crystal, space group, functional, result
trigonal AgGaSe₂O₈, "P-3, #147", r2SCAN meta-GGA, distance between the nearest selenium and oxygen atoms 1.62 Å; distance between the nearest gallium and oxygen atoms 1.96 Å; distance between the nearest silver and oxygen atoms 2.85 Å
monoclinic V₂ZnCuO₇, "C2, #5", r2SCAN meta-GGA, E above hull 3 meV/atom; cohesive energy Ec 5.21 eV/atom; mass density 3.92 g/cm³